Computed values

crystal	space group	system	theory	remark	result
Zr2BiP	R3m	-	r2SCAN meta-GGA	-	field gradient Vzz (Bi) -9.85 ×10²¹ V/m²; field gradient's asymmetry (Bi) 0.00; quadrupole coupling size (Bi) 101 MHz; highest NQR line (Bi) 16.8 MHz; field gradient Vzz (P) 0.39 ×10²¹ V/m²; field gradient's asymmetry (P) 0.00
Ba3Mg2Cu2P4	P-3m1	-	r2SCAN + SOC	The undoped crystal's own electrons and holes change the coefficient by 10 μV/K or more up to 10¹⁸ per cm³ at 300 K, up to 10¹⁹ at 600 K and up to 10²⁰ at 900 K, and the second set's often at heavier doping and lower temperature too. Those values hang on the gap, and on giving electrons and holes the same relaxation time. r2SCAN usually makes a gap too narrow. HSE06 gives these bands a gap of 0.72 eV	undoped carriers of each sign (300 K) 2.4e+17 per cm³; undoped carriers of each sign (600 K) 7.2e+18 per cm³; undoped carriers of each sign (900 K) 2.8e+19 per cm³
Sr3Br5Cl	P2/m	-	HSE06 hybrid DFT	-	calculated least direct gap 5.64 eV; calculated band gap with spin-orbit coupling 5.58 eV
Au4AlGa3Te8	P1	with the lattice vectors of Ag4AlGa3Te8	HSE06 hybrid DFT	-	calculated smallest direct gap 1.090 eV